DFT results

Q: What does r2SCAN with HSE06 band edges give for Ca_i in CaTa2O(P4O13)(P2O7) (C2/m) (remark: further charges may be stable)?
A: The transition level above valence band (+2/+1) is 3.57 eV and the transition level below conduction band (+2/+1) is 1.25 eV.

Task: estimate the r2SCAN with HSE06 band edges result for F vacancy in Cs2LiAl3F12 (R-3m) (site 18h at 0.14 0.86 0.93).
Answer: transition level above valence band (+1/0) 7.41 eV, transition level below conduction band (+1/0) 2.20 eV, transition level above valence band (0/-1) 8.38 eV and transition level below conduction band (0/-1) 1.24 eV

Q: What does r2SCAN with HSE06 band edges give for F_O in Fr3Lu(PO4)2 (P-3m1) (Wyckoff 2d, x = 1/3, y = 2/3, z = 0.87)?
A: The transition level above valence band (+1/-1) is 4.17 eV and the transition level below conduction band (+1/-1) is 1.91 eV.

Task: estimate the DFT-HSE06 result for Ga_Sn in MgAgAs-type HfNiSn.
Answer: transition level above valence band (0/-1) 0.03 eV and transition level below conduction band (0/-1) 0.43 eV

Q: What does DFT-HSE06 give for Si on As's site next to a vacancy of Ga in zinc-blende GaAs (F-43m) (remark: Si_As–v_Ga(0) can rearrange into a lower defect; Si_As–v_Ga can rearrange into a lower defect)?
A: The transition level above valence band (0/-2) is 0.55 eV and the transition level below conduction band (0/-2) is 0.80 eV.

Task: estimate the DFT-HSE06 result for N on O's site in Sr2BiScO6 (P21/c) (site 4e at 0.33 0.21 0.04).
Answer: transition level above valence band (+3/+2) 1.08 eV, transition level below conduction band (+3/+2) 2.62 eV, transition level above valence band (0/-1) 2.25 eV and transition level below conduction band (0/-1) 1.45 eV

Task: estimate the PBE0 result for the (La_Hf + Ta_Hf) complex in ordered Hf0.5Zr0.5O2 (Pc) (compositionally ordered alloy) (remark: some electrons of La_Hf–Ta_Hf(-3) may be the host's own).
Answer: transition level above valence band (-2/-3) 5.58 eV

Q: What does PBE0 give for Ba on Hf's site next to Ta on Hf's site in monoclinic HfO2 (P21/c)?
A: The transition level above valence band (-1/-2) is 5.36 eV and the transition level above valence band (-2/-3) is 6.03 eV.

Task: estimate the r2SCAN+rVV10 with HSE06 band edges result for S_Br in LaSbS2Br2 (P2_1/c) (site multiplicity 4, Wyckoff letter e, coordinates 0.42 0.12 0.37).
Answer: transition level above valence band (+1/-1) 1.08 eV and transition level below conduction band (+1/-1) 1.91 eV

Q: What does r2SCAN with HSE06 band edges give for As_Sn in intermetallic Nb2NiRuSn2 (I-42d) (remark: further charges may be stable)?
A: The transition level above valence band (+1/0) is 0.56 eV and the transition level below conduction band (+1/0) is 0.01 eV.

Task: estimate the PBE0 result for the (Zn_Sn + Zn_Sn) complex in rutile SnO2 (P4_2/mnm) (remark: the host may rearrange around Zn_Sn–Zn_Sn(0); the host may rearrange around Zn_Sn–Zn_Sn(-1)).
Answer: transition level above valence band (0/-1) 1.65 eV

Task: estimate the DFT-HSE06 result for Te_Sb in BiSb3Te6 (R-3m) (remark: further charges may be stable).
Answer: transition level above valence band (+1/-1) 0.34 eV and transition level below conduction band (+1/-1) 0.18 eV

Q: What does DD-RSH-CAM give for V_P in calcium indium phosphide Ca3InP3 (Pnma) (crystallographic site 4c, frac. coords. [0.25, 0.25, 0.63]) (remark: further charges may be stable)?
A: The transition level above valence band (+3/+1) is 0.28 eV, the transition level below conduction band (+3/+1) is 1.55 eV, the transition level above valence band (+1/0) is 1.74 eV and the transition level below conduction band (+1/0) is 0.08 eV.

Q: What does DFT-HSE06 give for Li_Hg in mercury zinc selenide HgZn2Se3 (Cc)?
A: The transition level above valence band (0/-1) is 0.04 eV and the transition level below conduction band (0/-1) is 1.40 eV.

Task: estimate the DFT-HSE06 result for N_Se in ordered BaSe0.25S0.75 (Cmmm).
Answer: transition level above valence band (+1/0) 1.10 eV, transition level below conduction band (+1/0) 1.89 eV, transition level above valence band (0/-1) 1.98 eV and transition level below conduction band (0/-1) 1.01 eV

Q: What does DFT-HSE06 give for Ca_Na in sodium silver oxide Na3AgO2 (Ibam) (4a (0, 0, 0.25))?
A: The transition level above valence band (+1/0) is 2.08 eV and the transition level below conduction band (+1/0) is 0.20 eV.

Q: What does DFT-HSE06 give for N on Te's site in AgZn2AlTe4 (I-42m)?
A: The transition level above valence band (0/-1) is 0.05 eV and the transition level below conduction band (0/-1) is 2.03 eV.

Task: estimate the DFT-HSE06 result for Ta_Ti in rubidium titanium bromide RbTi2Br9 (P2/c).
Answer: transition level above valence band (+1/0) 1.73 eV and transition level below conduction band (+1/0) 0.96 eV

Task: estimate the r2SCAN with HSE06 band edges result for N on Ge's site in Ba2Ge (Pnma) (remark: further charges may be stable).
Answer: transition level above valence band (+1/0) 0.31 eV and transition level below conduction band (+1/0) 0.00 eV

Task: estimate the DD-RSH-CAM result for Al_Te in chalcopyrite AgAlTe2 (remark: further charges may be stable).
Answer: transition level above valence band (-1/-2) 2.35 eV and transition level below conduction band (-1/-2) 0.14 eV

Task: estimate the r2SCAN with HSE06 band edges result for Ge_Y in bixbyite Y2O3 (8a (0, 0, 0)).
Answer: transition level above valence band (+1/-1) 3.61 eV

Q: What does r2SCAN with HSE06 band edges give for O_i in bismuth tantalum oxide BiTaO4 (Pnna)?
A: The transition level above valence band (+2/+1) is 0.92 eV, the transition level below conduction band (+2/+1) is 3.53 eV, the transition level above valence band (+1/0) is 1.20 eV, the transition level below conduction band (+1/0) is 3.25 eV, the transition level above valence band (0/-2) is 2.17 eV and the transition level below conduction band (0/-2) is 2.28 eV.

Q: What does r2SCAN with HSE06 band edges give for F_O in Ca2VO4Cl (Pbcm) (site multiplicity 8, Wyckoff letter e, coordinates 0.21 0.57 0.03) (remark: further charges may be stable)?
A: The transition level above valence band (+1/0) is 3.11 eV and the transition level below conduction band (+1/0) is 1.82 eV.

Q: What does r2SCAN with HSE06 band edges give for La_Hg in silver mercury gallium sulfide AgHg2GaS4 (I-42m)?
A: The transition level above valence band (+1/0) is 1.18 eV and the transition level below conduction band (+1/0) is 0.01 eV.

Task: estimate the DD-RSH-CAM result for V_S in lanthanum sulfide LaS2 (Pnma) (crystallographic site 4c, frac. coords. [0.39, 0.25, 0.14]).
Answer: transition level above valence band (+2/0) 0.55 eV and transition level below conduction band (+2/0) 0.86 eV

Task: estimate the DD-RSH-CAM result for Sc on Bi's site in BiScO4 (Cmmm).
Answer: transition level above valence band (-1/-2) 2.24 eV and transition level below conduction band (-1/-2) 0.42 eV

Task: estimate the DFT-HSE06 result for Fe_Mg in silver magnesium indium selenide AgMg2InSe4 (I-42m).
Answer: transition level above valence band (+1/0) 0.42 eV and transition level below conduction band (+1/0) 1.79 eV

Q: What does DD-RSH-CAM give for vanadium replacing Li in lithium indium molybdenum oxide LiInMo3O8 (P3m1) (remark: further charges may be stable)?
A: The transition level above valence band (+2/+1) is 1.93 eV and the transition level above valence band (+1/0) is 2.62 eV.

Q: What does r2SCAN with HSE06 band edges give for V_Si in KSi2P3 (C2/c) (site multiplicity 4, Wyckoff letter e, coordinates 0 0.06 0.25) (remark: further charges may be stable)?
A: The transition level above valence band (+2/0) is 0.34 eV, the transition level below conduction band (+2/0) is 1.34 eV, the transition level above valence band (0/-2) is 1.64 eV and the transition level below conduction band (0/-2) is 0.04 eV.

Q: What does DFT-r2SCAN give for the (C_S + Ti_Mo) complex in molybdenite (MoS2) (P6_3/mmc)?
A: The transition level above valence band (0/-1) is 0.10 eV and the transition level above valence band (-1/-2) is 0.56 eV.

Q: What does DFT-HSE06 give for Y_Sr in matlockite-type SrClF (remark: further charges may be stable)?
A: The transition level above valence band (+1/0) is 6.73 eV and the transition level below conduction band (+1/0) is 0.64 eV.

Q: What does DD-RSH-CAM give for Li_i in aluminum fluoride AlF3 (P4/nmm) (remark: further charges may be stable)?
A: The transition level above valence band (+1/0) is 13.65 eV and the transition level below conduction band (+1/0) is 1.64 eV.